Simulation summary

Cl$_6$Cs$_3$Cu$_2$Na in P$\bar{3}$m1, #164; r2SCAN+rVV10; unit cell volume (12 atoms) 424.2 Å³